Computed values

## GaIn2Co2 (Immm)
r²SCAN results
saturation magnetisation μ_0M_s: 0.32 T
electron spin polarisation at εF: -1 %

## CrAgRbTe3 (P21/m)
r2SCAN+rVV10 results
saturation magnetisation μ_0M_s: 0.18 T
electron spin polarisation at εF: 34 %

## GaNi6Zr (P4/mmm)
r²SCAN results
saturation magnetisation μ_0M_s: 0.057 T
electron spin polarisation at εF: -72 %

## VInI4 (C2/m)
r2SCAN+U+rVV10 results
saturation magnetisation μ_0M_s: 0.13 T
electron spin polarisation at εF: -11 %

## Sr2SnVO6 (P21/c)
r2SCAN+U results
saturation magnetisation μ_0M_s: 0.094 T

## PuPb2RbBr8 (P2/m)
r2SCAN+U results
saturation magnetisation μ_0M_s: 0.13 T

## CrSrKO4 (Pnma)
r2SCAN+U results
saturation magnetisation μ_0M_s: 0.11 T

## Tc2PuGe2C (P4/mmm)
r²SCAN results
saturation magnetisation μ_0M_s: 0.68 T
electron spin polarisation at εF: 70 %

## CeSr2NaF8 (I-4m2)
r2SCAN+U results
saturation magnetisation μ_0M_s: 0.062 T

## SrNbB2O6 (P-1)
r²SCAN results
saturation magnetisation μ_0M_s: 0.097 T

## PuUSr2N4 (P2/m)
r²SCAN results
saturation magnetisation μ_0M_s: 0.53 T
electron spin polarisation at εF: 89 %

## Cr2Se3 (P-1)
r²SCAN results
saturation magnetisation μ_0M_s: 0.69 T
electron spin polarisation at εF: 100 %

## Ce2Na5F12 (C2/m)
r2SCAN+U results
saturation magnetisation μ_0M_s: 0.045 T
electron spin polarisation at εF: 100 %

## Ca3UHf2N6 (C2/m)
r²SCAN results
saturation magnetisation μ_0M_s: 0.076 T
electron spin polarisation at εF: 6 %

## FeSnF6·6H2O (R-3)
r2SCAN+U+rVV10 results
saturation magnetisation μ_0M_s: 0.18 T

## Hg3KCs4F12 (Im-3m)
r²SCAN results
saturation magnetisation μ_0M_s: 0.029 T
electron spin polarisation at εF: -99 %